First-principles data

## V5Cu (space group Cmmm)
PBEsol results
electronic DOS in a window of about ±0.2 eV centered on the Fermi energy: 1.210 states/eV per atom
GH: 56.60 GPa
VRH Young's modulus: 154.7 GPa
νH: 0.366
polycrystalline longitudinal sound velocity: 6.210 km s⁻¹
S-wave velocity of the polycrystalline material: 2.854 km s⁻¹

## Mg4Pd3Au (space group R-3m)
PBEsol results
electronic DOS in a window of about ±0.2 eV centered on the Fermi energy: 0.339 states/eV per atom

## CoPdSi4 (space group R-3m), (11-20) slab, 3.9-Å-thick slab
optB88-vdW results
electronic DOS in a window of about ±0.2 eV centered on the Fermi energy: 0.442 states/eV per atom

## C15 CsBi2
MS2 results
remark: doubtful
electronic DOS in a window of about ±0.2 eV centered on the Fermi energy: 0.754 states/eV per atom

## Sr3Cu2Ga7 (space group C2/m), (100) slab, 9.1-Å-thick slab
optB88-vdW results
electronic DOS in a window of about ±0.2 eV centered on the Fermi energy: 0.446 states/eV per atom

## LaNiCuGa (space group R3m), uniaxially strained by -3% along [1-100]
LDA results
electronic DOS in a window of about ±0.2 eV centered on the Fermi energy: 0.721 states/eV per atom
average band velocity magnitude at EF: 4.017 10⁵ m/s

## CaPd2AgZn2 (space group P-3m1)
AM05 results
electronic DOS in a window of about ±0.2 eV centered on the Fermi energy: 0.404 states/eV per atom

## α-yttrium dicarbide, uniaxially strained by -2% along [110]
HISS results
electronic DOS in a window of about ±0.2 eV centered on the Fermi energy: 0.214 states/eV per atom
average band velocity magnitude at EF: 10.78 10⁵ m/s
energy difference ΔE with respect to the unstrained lattice: 3.926 meV/atom
uniaxial tensile stress (negative in compression): -4.637 GPa